{"compound": "Nb3CN2", "space_group": "P6322", "method": "DFT-PBEsol", "cell volume V (12 atoms) [Å³]": 126.9, "volume per atom [Å³]": 10.57}
{"compound": "LiIrGe2O6", "space_group": "R3", "method": "vdW-DF3-opt1", "cell volume V (hexagonal axes, Z = 3) [Å³]": 292.0}
{"compound": "LiAgTcBr6", "space_group": "P-31c", "method": "r²SCAN+rVV10", "cell volume V [Å³]": 461.5, "number of atoms in the cell": 18, "volume per atom [Å³]": 25.64}
{"compound": "ordered PtGe0.5Si0.5", "space_group": "Pmc21", "method": "DFT-PBE", "cell volume [Å³]": 129.8, "number of atoms in the cell": 8}
{"compound": "K3AlTe3", "space_group": "P21/c", "method": "r²SCAN+rVV10", "unit-cell volume [Å³]": 1034, "number of atoms in the cell": 28}
{"compound": "ordered InTe0.5Se0.5", "space_group": "P3m1", "method": "r²SCAN+D3(BJ)", "cell volume V (8 atoms) [Å³]": 261.1, "volume per atom [Å³]": 32.64}
{"compound": "CaCu4Sb2", "space_group": "P42/mnm", "method": "PET-OMat-S (machine-learned potential)", "unit cell volume (Z = 2) [Å³]": 258.1, "volume per atom [Å³]": 18.43}
{"compound": "BaRuO4", "space_group": "I41/amd", "method": "hybrid DFT (HSE06)", "unit cell volume (Z = 4) [Å³]": 453.6}
{"compound": "HfSc2Cu3Al6", "space_group": "C2/m", "method": "optPBE-vdW", "volume of the conventional unit cell [Å³]": 395.6, "number of atoms in the cell": 24, "volume per atom [Å³]": 16.48}
{"compound": "Bi3SbS3", "space_group": "P21/m", "method": "DFT-PBEsol", "volume of the unit cell (Z = 2) [Å³]": 416.5, "volume per atom [Å³]": 29.75}
{"compound": "Al3BP3N", "space_group": "Pmm2", "method": "DFT (r2SCAN)", "conventional cell volume [Å³]": 249.2, "number of atoms in the cell": 16, "volume per atom [Å³]": 15.58}
{"compound": "Fe3GaSi2", "space_group": "P6/mmm", "method": "BEEF-vdW", "unit cell volume (6 atoms) [Å³]": 81.85}
{"compound": "In2Pb", "space_group": "C2/m", "method": "SG4", "volume of the unit cell (12 atoms) [Å³]": 324.3}
{"compound": "Hg2PBr", "space_group": "R-3m", "method": "DFT-PBE", "cell volume (hexagonal axes, Z = 3) [Å³]": 300.1}
{"compound": "3C-barium ruthenium trioxide", "method": "DFT (r2SCAN)", "cell volume V [Å³]": 65.03, "number of atoms in the cell": 5, "volume per atom [Å³]": 13.01}
{"compound": "Mo6C5", "space_group": "C2/m", "method": "DFT (r2SCAN)", "unit cell volume [Å³]": 251.2, "number of atoms in the cell": 22, "volume per atom [Å³]": 11.42}
{"compound": "AuSb2 (gold diantimonide)", "space_group": "C2/c", "method": "DFT (r2SCAN)", "conventional cell volume (12 atoms) [Å³]": 332.0}
{"compound": "Ga2B2N3As", "space_group": "Pmm2", "method": "DFT (LDA)", "unit cell volume [Å³]": 109.8, "number of formula units Z": 1}
{"compound": "NiB4", "space_group": "R-3m", "method": "DFT-PBEsol", "volume of the conventional unit cell (hexagonal axes) [Å³]": 108.0, "number of formula units Z": 3}
{"compound": "NaCuZrSe3", "space_group": "Pnma", "method": "DFT (r2SCAN)", "volume of the unit cell (Z = 4) [Å³]": 540.5, "volume per atom [Å³]": 22.52}
{"compound": "Bi2Hg3S2Cl8", "space_group": "C2/m", "method": "DFT-PBE", "cell volume (30 atoms) [Å³]": 857.1}
{"compound": "SrCu5", "space_group": "F-43m", "method": "r²SCAN+SOC", "unit cell volume (Z = 4) [Å³]": 366.2, "volume per atom [Å³]": 15.26}
{"compound": "Ta2RhPd", "space_group": "P4/mmm", "method": "DFT (r2SCAN)", "unit-cell volume [Å³]": 63.37, "number of formula units Z": 1}
{"compound": "BaTiAs2O8", "space_group": "P-3m1", "method": "r²SCAN+rVV10", "unit-cell volume (Z = 1) [Å³]": 180.7}
{"compound": "ordered InP0.5Sb0.5", "space_group": "C2/m", "method": "PET-OMat-S (machine-learned potential)", "unit cell volume (8 atoms) [Å³]": 201.1}
{"compound": "NiRuBe2", "space_group": "Fm-3m", "method": "DFT (r2SCAN)", "volume of the unit cell (16 atoms) [Å³]": 154.7}
{"compound": "LiInPo2", "space_group": "I-42d", "method": "r²SCAN+rVV10", "volume of the conventional unit cell [Å³]": 568.5, "number of formula units Z": 4}
{"compound": "Cd3SeTe2", "space_group": "Cm", "method": "PET-OMAD-S (machine-learned potential)", "volume of the conventional unit cell [Å³]": 385.2, "number of formula units Z": 2}
{"compound": "L10 AuCu", "method": "DFT (LDA)", "unit-cell volume [Å³]": 27.56, "number of atoms in the cell": 2, "volume per atom [Å³]": 13.78}
{"compound": "SrNi2F6", "space_group": "P-31m", "method": "DFT-PBEsol", "conventional cell volume (Z = 1) [Å³]": 122.9}
{"compound": "CaMn2Ni3", "space_group": "P6/mmm", "method": "DFT (r2SCAN)", "volume of the conventional unit cell [Å³]": 90.78, "number of atoms in the cell": 6}
{"compound": "Mn4FePtNi4", "space_group": "P4mm", "method": "PET-OMat-S (machine-learned potential)", "remark": "doubtful: it relaxed to a cell whose proportions differ from the given one's by over 8%", "volume of the unit cell [Å³]": 126.7, "number of atoms in the cell": 10}